Calculated properties

r²SCAN gives NiNpB4 in I4/mmm a unit cell volume of 486.7 Å³ and a number of formula units Z of 8.
PET-MAD-S 1.6 (machine-learned potential) predicts that ilmenite-type SnZnO3 has a unit cell volume (hexagonal axes, 30 atoms) of 341.9 Å³.
r2SCAN+rVV10 gives ilmenite-type TiSnO3 in R-3 a unit cell volume (hexagonal axes) of 456.6 Å³ and a number of formula units Z of 6.
r²SCAN predicts that In3Cu8Mg in P3m1 has a unit cell volume of 172.8 Å³ and a number of formula units Z of 1.
r2SCAN-L predicts that argyrodite-type Ag7AsS6 has a unit cell volume of 1179 Å³, a number of formula units Z of 4 and a volume per atom of 21.06 Å³.
r²SCAN gives NiLa2SiO6 in P4/mmm (remark: not the ground state; doubtful) a unit cell volume (Z = 1) of 110.8 Å³.
r²SCAN predicts that PdCo2Hf in P4/mmm has a unit cell volume of 55.88 Å³, a number of formula units Z of 1 and a volume per atom of 13.97 Å³.
PBEsol predicts that BiCd2PO6 in Cmc2_1 has a unit cell volume (Z = 4) of 534.7 Å³.
r2SCAN+rVV10 predicts that TlHgF2 in I4/mmm has a unit cell volume of 302.4 Å³ and a number of formula units Z of 4.
r²SCAN gives BaCu2Sn2 in C2/m a unit cell volume (Z = 2) of 244.7 Å³.
PBE predicts that MoHfO5 in Pmn2_1 has a unit cell volume (14 atoms) of 203.0 Å³.
rev-vdW-DF2 gives Ge2Sb4SeTe7 in Cm a unit cell volume (28 atoms) of 853.5 Å³ and a volume per atom of 30.48 Å³.
PBEsol predicts that MoHf4N5 in R-3m has a unit cell volume (hexagonal axes, 30 atoms) of 330.8 Å³.
PET-OMat-S (machine-learned potential) predicts that Fe2LuB2C in Fmmm has a unit cell volume of 258.3 Å³, a number of atoms in the cell of 24 and a volume per atom of 10.76 Å³.
r2SCAN+SOC predicts that ZnAg2GeTe4 in I-42m has a unit cell volume (Z = 2) of 490.8 Å³.
PBE0-1/3+SOC predicts that BiTl2Ag3O6 in C2/m has a unit cell volume of 400.2 Å³ and a number of formula units Z of 2.